Simulation summary

TiFe in Pm-3m was studied in DFT-PBEsol, where its cell volume (Z = 1) equals 24.80 Å³.
V2MoO8 in Cm was studied in DFT-r2SCAN, where its unit cell volume (22 atoms) equals 289.7 Å³.
Within DFT-r2SCAN, NaGeO(PO4) in C2/c is found to have a volume of the unit cell of 330.2 Å³, a number of atoms in the cell of 32 and a volume per atom of 10.32 Å³.
Within r2SCAN+rVV10, AlSb (aluminium antimonide) is found to have a unit-cell volume (Z = 4) of 233.6 Å³.
Within DFT-HSE06, NbNiRhAl3 in I4/mmm is found to have a cell volume of 332.3 Å³ and a number of atoms in the cell of 24.
Within r2SCAN+rVV10, AcI3 (actinium triiodide) in P21/m is found to have a unit cell volume (40 atoms) of 1986 Å³ and a volume per atom of 49.66 Å³.
CsAuAl2Br8 in R-3 was studied in r2SCAN+rVV10, where its volume of the unit cell (hexagonal axes, Z = 3) equals 1124 Å³.
Al5Sb3O3 in Pmm2 was studied in SCAN, where its unit cell volume (11 atoms) equals 248.0 Å³.